Computed values

SrIrPdGaSn (space group P4/nmm) was studied in r²SCAN, where its Fermi-level DOS projected onto Sr 4d orbitals (per eV per Sr atom) equals 0.44, its Fermi-level DOS projected onto Ir 5d orbitals (per eV per Ir atom) equals 0.31, its Fermi-level DOS projected onto Pd 4d orbitals (per eV per Pd atom) equals 0.29, its Fermi-level DOS projected onto Ga 4s orbitals (per eV per Ga atom) equals 0.050, its Fermi-level DOS projected onto Ga 4p orbitals (per eV per Ga atom) equals 0.85 and its Fermi-level DOS projected onto Sn 5s orbitals (per eV per Sn atom) equals 0.061.